DFT results

Q: What does DFT (r2SCAN) give for Ag<sub>3</sub>TcBr<sub>2</sub>F<sub>6</sub> in C2/m, monoclinic?
A: The energy above hull is 0.0 meV/atom, the cohesive energy is 3.45 eV/atom, the states at Fermi level is 0.48 per eV per atom, the unenhanced Sommerfeld coefficient is 13.4 mJ/(mol K²) and the density is 5.37 g/cm³.

Task: estimate the r2SCAN+rVV10 result for a-Si<sub>35</sub>C<sub>11</sub>N<sub>33</sub>H<sub>21</sub> (at.%, ρ = 2.278 g/cm³) (remark: a learned potential made the glass).
Answer: vibrational entropy at 300 K 1.157 k_B per atom and zero-point energy 141 meV/atom

Task: estimate the DFT (r2SCAN) result for Ba<sub>3</sub>CaAu<sub>4</sub> in P4/mmm, tetragonal.
Answer: energy above hull 41 meV/atom, cohesive energy 3.50 eV/atom, states at Fermi level 0.73 per eV per atom, unenhanced Sommerfeld coefficient 13.76 mJ/(mol K²), density 8.71 g/cm³ and formation energy with spin-orbit coupling -0.752 eV/atom

Task: estimate the DFT (r2SCAN) result for Sc<sub>2</sub>Se in Cmcm, orthorhombic.
Answer: energy above hull 59 meV/atom, cohesive energy 4.69 eV/atom, states at Fermi level 0.74 per eV per atom, unenhanced Sommerfeld coefficient 5.22 mJ/(mol K²) and density 4.15 g/cm³